DFT results

formula & symmetry & theory & result \\
\hline
rock-salt YSb & Fm-3m & PBEsol & unit-cell volume 229.1 Å³; number of formula units Z 4; volume per atom 28.64 Å³ \\
orthorhombic AuCoNa₂O₄ & Amm2 & r²SCAN+U & unit-cell volume (Z = 2) 222.1 Å³ \\